chalcopyrite SnZnAs$_{2}$ by optB86b-vdW -> unit cell volume (16 atoms) 409.3 Å³
tetragonal CdBaSbP (P4/nmm, tetragonal) by PBEsol -> volume of the conventional unit cell (8 atoms) 218.2 Å³